DFT results

Task: estimate the r2SCAN+SOC result for Ba4CaSe5 (barium calcium selenide) (R-3m).
Answer: spin-orbit splitting energy Δ0 of the valence band 0.40 eV, spin splitting of the valence band 0.00 meV, valence-band spin-splitting constant 0.00 eV Å, spin splitting of the conduction band 0.00 meV and spin-splitting coefficient α for conduction electrons 0.00 eV Å